We ran PET-OMAD-S (machine-learned potential) on ordered Si$_{1.5}$Ge$_{0.5}$C (space group P3m1) and found that its conventional cell volume is 77.86 Å³ and its number of atoms in the cell is 6.
We ran r²SCAN on HfNbN (space group P4/nmm) and found that its unit cell volume (6 atoms) is 84.30 Å³.
We ran r2SCAN+U on Rb$_6$Fe$_6$SnSi$_{17}$O$_{48}$ (space group P1) and found that its unit cell volume (78 atoms) is 1185 Å³.
When Y$_7$MnIn$_8$Te$_{16}$ (space group R$\bar{3}$m) is calculated with HSEsol, the unit cell volume (hexagonal axes) is 3067 Å³ and the number of formula units Z is 3.
When NbCo$_2$ (space group C2/m) is calculated with r²SCAN (remark: doubtful: it relaxed to a cell whose proportions differ from the given one's by over 8%), the unit cell volume is 156.4 Å³ and the number of atoms in the cell is 12.
We ran r2SCAN+rVV10 on barium hexaselenohypodiphosphate (Ba$_2$P$_2$Se$_6$) (space group P2$_1$/c) and found that its volume of the unit cell (20 atoms) is 572.8 Å³.
We ran MACE-MPA-0 (machine-learned potential) on ScPt2Ga (space group I-4m2) and found that its cell volume V is 130.8 Å³ and its number of formula units Z is 2.
When NaLiTa$_2$O$_6$ (space group R3) is calculated with SevenNet-l3i5 (machine-learned potential), the unit cell volume (hexagonal axes) is 351.0 Å³ and the number of formula units Z is 3.
We ran r²SCAN on Sr$_5$Ti$_8$Sn$_3$O$_{24}$ (space group Pmm2) and found that its cell volume V is 520.4 Å³ and its number of formula units Z is 1.
When SrInGaO$_4$ (space group Imma) is calculated with SevenNet-l3i5 (machine-learned potential), the volume of the conventional unit cell (28 atoms) is 399.8 Å³.
When HfTiZr$_2$S$_8$ (space group C2/m) is calculated with MACE-MPA-0 (machine-learned potential), the unit cell volume is 551.2 Å³ and the number of atoms in the cell is 24.
We ran GGA-PBEsol on CoRuP$_2$ (space group P2$_1$/m) and found that its unit cell volume (8 atoms) is 98.43 Å³.
When Pd$_3$Ag$_8$ (space group C2/m) is calculated with r²SCAN, the cell volume V is 364.4 Å³ and the number of atoms in the cell is 22.
We ran HSE on Be$_3$HgS$_4$ (space group P$\bar{4}$3m) and found that its volume of the conventional unit cell (8 atoms) is 135.2 Å³.
We ran r²SCAN on Li$_4$Al$_2$Si (space group R$\bar{3}$m) and found that its volume of the conventional unit cell (hexagonal axes, 21 atoms) is 321.5 Å³.
We ran r²SCAN on ZrTiMnAl$_3$ (space group P6$_3$mc) and found that its cell volume is 199.0 Å³, its number of formula units Z is 2 and its volume per atom is 16.58 Å³.